When plutonium monosilicide in Pnma, No. 62 is calculated with r2SCAN meta-GGA, the elastic stiffness C44 is 54.5 GPa, the elastic stiffness C55 is 48.2 GPa and the elastic stiffness C66 is 81.1 GPa.
When ordered Zn0.25Cd0.75Se0.25Te0.75 in R3m, No. 160 is calculated with PET-OMAD-S (machine-learned potential), the minimum optical phonon frequency ω_min at the Γ point (imaginary modes negative) is 24.48 cm-1.
We ran HSE06 with spin–orbit coupling on holes in CsHgBr3 in P3121 and found that its Seebeck coefficient S at T = 600 K and doping concentration 1e+18 cm⁻³ is 653 μV/K, its Seebeck coefficient S at T = 600 K and doping concentration 1e+19 cm⁻³ is 455 μV/K, its Seebeck coefficient S at T = 600 K and doping concentration 1e+20 cm⁻³ is 257 μV/K and its Seebeck coefficient S at T = 600 K and doping concentration 1e+21 cm⁻³ is 63 μV/K.
When OsTlNaF6 in P312, No. 149 is calculated with r2SCAN meta-GGA, the number of 6s electrons per thallium atom in filled states is 1.9, the DOS-weighted average of E − E_VBM over occupied Tl 6s states is -3.94 eV, the number of 6p electrons per thallium atom in filled states is 0.3, the DOS-weighted average of E − E_VBM over occupied Tl 6p states is -5.87 eV, the number of 5d electrons per osmium atom in filled states is 5.4 and the DOS-weighted average of E − E_VBM over occupied Os 5d states is -4.00 eV.
When Mg vacancy in Mg2HfO4 in C2/m is calculated with r²SCAN with HSE06 band edges, the (-/2-) charge transition level above the VBM is 1.97 eV and the (-/2-) charge transition level below the CBM is 3.52 eV.
When GaCuCoRu in P4mm, No. 99 is calculated with HSE06 hybrid DFT, the magnetic moment is 0.71 μ_B/atom.
We ran r²SCAN with HSE06 band edges on an As-for-Ge substitution in cubic antiperovskite Ca3GeO (defect formation energy minimized over growth conditions) (remark: further charges may be stable) and found that its formation energy at the VBM for charge state +1 is 0.12 eV and its formation energy at the VBM for charge state 0 is 0.61 eV.
We ran r²SCAN+rVV10 on C7H6NNaO3S2 in P212121, No. 19 and found that its ΔEf is -0.40 eV atom⁻¹.
We ran r²SCAN with HSE06 band edges on the Ge(110)–NbB interface (remark: this method failed its lab check) and found that its electron injection barrier is 0.37 eV and its hole injection barrier is 0.28 eV.
We ran PET-OMAD-S (machine-learned potential) on InAuGe in F-43m, No. 216 and found that its minimum optical phonon frequency ω_min at the Γ point (imaginary modes negative) is 43.21 cm-1.
We ran r²SCAN+rVV10 with HSE06 band edges on a Ba3Nb2O8(01-12) [R-3m]/Ba2MgWO6(110) [Fm-3m] heterostructure and found that its valence band lineup (Ba3Nb2O8 measured from Ba2MgWO6) is -0.45 eV and its conduction band lineup (Ba3Nb2O8 measured from Ba2MgWO6) is 1.45 eV.
We ran r2SCAN meta-GGA on Ru12La2As7 in P-6, No. 174 and found that its average QTAIM charge of La is 1.53 e, its average QTAIM charge of Ru is -0.13 e and its average QTAIM charge of As is -0.21 e.
We ran r2SCAN meta-GGA on La2GdAuO6 in P-1 and found that its number of 4f electrons per gadolinium atom in filled states is 7.1, its DOS-weighted average of E − E_VBM over occupied Gd 4f states is -2.57 eV, its number of 5d electrons per gold atom in filled states is 8.7, its DOS-weighted average of E − E_VBM over occupied Au 5d states is -3.86 eV, its number of 2p electrons per oxygen atom in filled states is 4.8 and its DOS-weighted average of E − E_VBM over occupied O 2p states is -1.96 eV.
When CePt4In in F-43m is calculated with r2SCAN meta-GGA, the Im ε_inter at ħω = 0.5 eV is 83, the Im ε_inter at ħω = 0.75 eV is 62, the Im ε_inter at ħω = 1 eV is 40, the Im ε_inter at ħω = 1.25 eV is 27, the Im ε_inter at ħω = 1.5 eV is 36 and the Im ε_inter at ħω = 2 eV is 27.
When InMnSc2C in P4/mmm, No. 123 is calculated with r2SCAN meta-GGA, the largest sphere-integrated spin magnetic moment is 3.15 μB.
When RuAg3Br2F6 in C2/m, No. 12 is calculated with r2SCAN meta-GGA, the splitting between the top valence band and the next same-spin band is 0.03 eV.
When a Ba-on-Ti antisite defect in ordered Ba0.5Sr0.5TiO3 in I4mm, No. 107 is calculated with the study of a defect in HSE06 (with r²SCAN's lattice and size correction), the HSE06 defect acceptor level above the VBM is 1.47 eV and the HSE06 depth of the defect's deepest level from the nearer band edge is 1.47 eV.
When SnBa2CsS4Cl in I4/mcm, No. 140 (evaluated at temperature T = 600 K) is calculated with r²SCAN+rVV10, the grain-interior phonon thermal conductivity parallel to a at 100 nm grain size is 0.50 W m⁻¹ K⁻¹, the lattice thermal conductivity along the b axis within a single 100 nm grain is 0.50 W m⁻¹ K⁻¹ and the c-axis lattice thermal conductivity of a single 100 nm grain is 0.73 W m⁻¹ K⁻¹.
We ran GGA-PBEsol on GaY2N3 in Amm2 (remark: doubtful: the gap is so narrow that the bands may be inverted) and found that its direction-averaged hole mass mh (harmonic mean) is 0.213 m0.
We ran r2SCAN meta-GGA on Pb2WO5 in C2/m and found that its number of 2p electrons per oxygen atom in filled states is 4.8 and its DOS-weighted average of E − E_VBM over occupied O 2p states is -2.69 eV.
When MnCa2AsO6 in P21/m, No. 11 is calculated with r²SCAN+U, the Pugh ratio (K/G) is 1.84, the longitudinal wave velocity is 7.73 km s⁻¹, the transverse sound velocity is 4.34 km s⁻¹, the vm is 4.83 km s⁻¹, the Debye temperature TD is 651 K and the κ_min is 1.9 W m⁻¹ K⁻¹.
We ran PET-OMat-S (machine-learned potential) on Cu2Hf in P6/mmm, No. 191 (+2.25% biaxial (0001) strain at constant perpendicular cell length) and found that its minimum optical phonon frequency ω_min at the Γ point (imaginary modes negative) is 105.2 cm-1.
We ran self-consistent phonons (a learned potential corrected by r²SCAN, on DFT's structure as the potential relaxed it when warm) on BiCa2F in P21/c, No. 14 and found that its vibrational contribution to the free energy at 300 K by SCPH with an interatomic potential corrected to the r2SCAN level is -28.6 meV atom⁻¹, its volume at 300 K from SCPH with an r2SCAN-corrected machine-learned potential is 26.78 Å^3/atom and its vibrational anharmonicity σ at 300 K calculated by SCPH with an r2SCAN-corrected machine-learning force field is 0.271.
We ran r2SCAN meta-GGA on Ir2TiMg in Fm-3m, No. 225 (evaluated at temperature T = 600 K) and found that its lattice thermal conductivity is 16 W m⁻¹ K⁻¹, its lattice thermal conductivity κ_pure of isotopically pure material is 16 W m⁻¹ K⁻¹, its phonon thermal conductivity for a grain size of 100 nm is 9.8 W m⁻¹ K⁻¹, its lattice thermal diffusivity αL is 5.8 mm²/s, its volumetric specific heat at constant volume is 2.77 MJ/(m³ K) and its mode-heat-capacity-weighted average anharmonic linewidth as a percentage of frequency is 1.0.
We ran r²SCAN with HSE06 band edges on a Cl-for-S substitution in Ag3RbS2 in C2/m, No. 12 (4i site at (0.48, 0, 0.77)) and found that its (+/0) charge transition level above the VBM is 1.12 eV and its (+/0) charge transition level below the CBM is 0.02 eV.
When SnGaAsO6 in P-31c, No. 163 (evaluated at temperature T = 300 K) is calculated with r2SCAN meta-GGA, the lattice thermal conductivity κL in the a direction is 23 W m⁻¹ K⁻¹, the κL along b is 23 W m⁻¹ K⁻¹ and the lattice thermal conductivity along [001] is 23 W m⁻¹ K⁻¹.
When holes in monoclinic lithium sulphate is calculated with HSE06 with spin–orbit coupling (remark: The holes are so heavy that they may hop rather than move in bands, which the calculation assumes), the Seebeck coefficient S at T = 900 K and doping concentration 1e+18 cm⁻³ is 909 μV/K, the Seebeck coefficient S at T = 900 K and doping concentration 1e+19 cm⁻³ is 711 μV/K, the Seebeck coefficient S at T = 900 K and doping concentration 1e+20 cm⁻³ is 512 μV/K and the Seebeck coefficient S at T = 900 K and doping concentration 1e+21 cm⁻³ is 314 μV/K.
When LaSr2Si6 in P6/mmm, No. 191 is calculated with r2SCAN meta-GGA, the ΔEf is -0.46 eV atom⁻¹.
When Al45V7 (001) in C2/m, No. 12 (top layer half a plane of Al, then Al and Al) is calculated with r2SCAN meta-GGA, the specific surface energy is 1.52 J/m^2.
We ran Meep, on r²SCAN with the gap of HSE06 on ScBiCl6 in C2, No. 5 and found that its wire grid polarizer contrast ratio at 193 nm is 48.2 dB and its TM transmittance of the wire-grid polarizer at 193 nm is 28 %.
When Sn2AgCa in I4/mmm, No. 139 is calculated with r2SCAN meta-GGA, the number of 4d electrons per silver atom in filled states is 9.8, the DOS-weighted average of E − EF over occupied Ag 4d states is -5.18 eV, the number of 5s electrons per tin atom in filled states is 1.7, the DOS-weighted average of E − EF over occupied Sn 5s states is -7.03 eV, the number of 5p electrons per tin atom in filled states is 3.0 and the DOS-weighted average of E − EF over occupied Sn 5p states is -2.60 eV.
When RuCs3OF5 in I4mm, No. 107 is calculated with r²SCAN shifted to the HSE06 gap, the refractive index in the long-wavelength limit is 1.61, the electronic part of the relative permittivity (εel) is 2.58, the n at 589 nm is 1.62, the long-wavelength birefringence is 0.117, the birefringence at a wavelength of 589 nm is 0.131 and the Abbe number Vd is 45.